Calculated properties

[r2SCAN shifted to the HSE06 gap] ZnLi2SiO4 (space group P21/c): refractive index (589 nm, 6° from c) = 1.64, RI at 589 nm (along b) = 1.65, n (λ = 589 nm, E nearly ⊥ bc) = 1.66
[r2SCAN shifted to the HSE06 gap] Al4Si2O9HF3 (space group Pc): index of refraction at 589 nm along a principal axis tilted 19° from a = 1.60, RI at 589 nm (along b) = 1.60, refractive index (589 nm, 48° from c) = 1.61